DFT results

Task: estimate the hybrid DFT (HSE06) result for Sr₃Si₂As₄ (space group C2/c).
Answer: HSE06 minimum same-k energy spacing from the lowest conduction band to the next near the conduction band minimum (up to 5 eV) 0.30 eV